First-principles data

SnLa2S5 (Pbam, no. 55) by r²SCAN → share of the lattice thermal conductivity that is tunnelling between modes in r2SCAN at 300 K 9 %, ratio of the best direction's lattice thermal conductivity to the worst's at 300 K by the Boltzmann equation in r2SCAN 2.28, lattice thermal conductivity in its worst direction at 300 K by the Boltzmann equation in r2SCAN 1.51 W/(m K), mean width of the phonons, as a share of their frequency, in r2SCAN at 300 K 2.4 %, lattice thermal conductivity in its best direction at 300 K by the Boltzmann equation in r2SCAN 3.43 W/(m K), free path beyond which half of the heat is carried at 300 K by the Boltzmann equation in r2SCAN 14.3 nm
RuNi3Li2O8 (P-1, no. 2) by r2SCAN+U → largest atomic moment 1.46 μB, magnetisation 0.00 T, lead of parallel spins over the best other order -12 meV per magnetic atom
CdAgPd2 (I4/mmm, no. 139) by r²SCAN → formation energy -0.30 eV/atom
potassium dithionate (P321, no. 150) by r²SCAN → formation energy -1.78 eV/atom [lab value: formation enthalpy = -413.6 kcal/mol (trigonal)]
MnNbI6 (R3) by r2SCAN+U+rVV10 (remark: the magnetic order is undecided) → largest atomic moment 4.60 μB, magnetisation 0.24 T, size of the spin polarisation at Fermi level 100 %, lead of parallel spins over the best other order -7 meV per magnetic atom
VPbO2F3 (Cc, no. 9) by GGA-PBE → magnetic moment 0.00 μB/atom
wurtzite aluminium phosphide (P63mc, no. 186), (10-10) surface, 16.7 Å film by r2SCAN+rVV10 → surface energy 1.04 J/m2
CrMnO3 (P-1, no. 2) by r2SCAN+U → density 5.14 g/cm³